Simulation summary

Formula, Symmetry, System, Theory, Mean relative phonon linewidth at 300 K (r2SCAN) [%]
AgSbP14, Pnma, temperature: 300, Boltzmann equation in r²SCAN, 1.6